HSE06 gives N2PU2 (space group P-3m1, No. 164) a net moment of 3.0 μB/formula unit.
vdW-DF3-opt2 predicts that alpha-germanium monoselenide has a magnetic moment per formula unit of 0.00 μB.